{"formula": "CuAu2VTe4", "sg": "P-42m", "case": "temperature: 600, bands: hse06, carriers: holes, doping: 19", "xc": "strained cells' levels (r2SCAN, without spin-orbit coupling)", "deformation potential constant for holes [eV]": 1.2}
{"formula": "Mo2Si3C5", "sg": "R3m, rhombohedral", "xc": "PET-OMat-S (machine-learned potential)", "remark": "without LO-TO splitting", "maximum zone-center phonon frequency (no LO-TO splitting) [1/cm]": 821}
{"formula": "LaCo4Sn3Sb9", "sg": "R3", "xc": "r2SCAN+rVV10", "crystallographic density D_x [g/cm^3]": 8.09, "ΔE vs. competing phases [meV atom⁻¹]": -11, "cohesion energy [eV atom⁻¹]": 3.80}
{"formula": "Ca4SiSb", "sg": "P4/mmm, tetragonal", "xc": "r2SCAN meta-GGA", "bare Drude plasma energy [eV]": 2.47, "lowest-energy plasmon [eV]": 0.83, "transparency bandwidth above the plasmon resonance [eV]": 0.36, "solar energy absorption of an opaque layer [%]": 70, "visible light transmittance of a 10 nm film [%]": 53, "width of the hyperbolic frequency range [eV]": 0.00}
{"formula": "RbBe2F5", "sg": "C2, monoclinic", "xc": "HSE06 hybrid DFT", "optical dielectric constant": 1.81, "index of refraction (n)": 1.35, "optical anisotropy Δn": 0.007, "R (below E_g)": 0.022, "optical polarizability [Å³ per formula unit]": 5.72, "experimental value": "RbBe2F5 (phase not stated): refractive index = 1.332 (mean index)"}
{"formula": "Sc12Co6Bi", "sg": "Im-3, cubic", "xc": "r2SCAN meta-GGA", "computed VBM–CBM gap [eV]": 0.00}
{"formula": "InGa3N4", "sg": "P3m1, trigonal", "case": "Ga antisite on the In site (Ga_{In}), Δμ from equilibrium with the host's decomposition products", "xc": "r2SCAN with HSE06 band edges", "remark": "Its formation energy is below zero at every Fermi level, so either the crystal takes up this defect in bulk, or a competing phase that would limit it isn't listed", "ΔE_f(q = +1) with the Fermi energy at the VBM [eV]": -0.26, "ΔE_f(q = 0) with the Fermi energy at the VBM [eV]": -0.57}
{"formula": "BaLa3Mn4O10", "sg": "Cc", "xc": "HSE06 hybrid DFT", "computed VBM–CBM gap [eV]": 1.58}